Calculated properties

Formula	Space group	Case	Method	Remark	Result
CrBaSeO<sub>6</sub>	C2, monoclinic	-	HSE06	-	calculated band-gap energy 2.89 eV
La<sub>5</sub>Nb<sub>2</sub>O<sub>12</sub> (lanthanum niobium oxide)	C2/m, monoclinic	-	r²SCAN shifted to the HSE06 gap	-	long-wavelength refractive index 2.14; electronic contribution to the dielectric constant 4.58; real part of the complex refractive index at 589 nm 2.05; double refraction at long wavelengths 0.224; Δn(589 nm) 0.270; photon energy hν at the 1 per micron onset of direct absorption 1.87 eV
BaPdO<sub>3</sub> (barium palladium oxide)	R-3, rhombohedral	-	PBEsol	-	lowest zone-center optical phonon frequency (negative if imaginary) 70.57 1/cm
TiRuRhZn intermetallic	P4mm, tetragonal	-	r2SCAN	-	B<sub>0</sub> 211 GPa
Cs2TlIrBr6	Fm-3m	-	r²SCAN+rVV10	-	calculated smallest valence-to-conduction band separation at the same k-point 1.88 eV; calculated band gap including spin-orbit coupling 1.38 eV
Sc<sub>5</sub>ZrIn<sub>6</sub> intermetallic	Immm, orthorhombic	-	r2SCAN	-	electric field gradient V<sub>zz</sub> at Zr 0.82 ×10²¹ V/m²; EFG asymmetry parameter η at the Zr site 0.78; magnitude of the Zr quadrupole coupling constant 3.47 MHz; highest Zr NQR frequency 0.952 MHz
FeCoSn<sub>2</sub> intermetallic	P2/m, monoclinic	-	r2SCAN	-	logarithmic volume derivative of the magnetic moment 1.31; incompressibility K 106 GPa
AgCdInS3	Cm	In vacancy	r²SCAN+rVV10 with HSE06 band edges	further charges may be stable	unpaired electron number in the q = +1 state 0.00; unpaired electron number in the q = -1 state 0.00; unpaired electron number in the q = -2 state 1
Zr<sub>2</sub>AgCd intermetallic	P4/mmm, tetragonal	-	r²SCAN+SOC	-	formation energy -0.06 eV per atom
Ca2PtAu	Amm2	-	r2SCAN	-	interband ε<sub>2</sub> at 0.5 eV 7.3; interband ε<sub>2</sub> at 0.75 eV 7.5; interband ε<sub>2</sub> at 1 eV 11; interband ε<sub>2</sub> at 1.25 eV 8.5; interband ε<sub>2</sub> at 1.5 eV 11; interband ε<sub>2</sub> at 2 eV 16
Bi(IO3)3	P21/c	-	r2SCAN	-	d<sub>NN</sub>(I–O) 1.81 Å; d<sub>NN</sub>(Bi–O) 2.39 Å
Ni<sub>6</sub>Ga<sub>4</sub>MgAl intermetallic	I4/mmm, tetragonal	-	PBEsol	-	B<sub>0</sub> 156 GPa
Ca<sub>2</sub>SnTe<sub>3</sub> (calcium tin telluride)	Immm, orthorhombic	-	r²SCAN+rVV10 and r²SCAN	-	⟨ħω_LO⟩ 17 meV
CsAlBr<sub>4</sub> (cesium aluminum bromide)	Pnma, orthorhombic	-	r²SCAN with spin–orbit coupling	-	energy separation of the spin-split valence bands 0.00 meV; valence-band spin-splitting coefficient α 0.00 eV Å; conduction-electron spin splitting 0.00 meV; conduction-band spin-splitting coefficient α 0.00 eV Å
GaAl2As3	I-4m2	+1.2% biaxial strain in the (110) plane	r2SCAN	without LO-TO splitting	highest Γ-point phonon frequency 390 1/cm
MgIn<sub>5</sub>O<sub>8</sub> (magnesium indium oxide)	F-43m, cubic	-	r2SCAN	-	lattice constant a 9.128 Å; mass per unit volume 6.344 g/cc; mean distance to the closest neighbouring atom 2.136 Å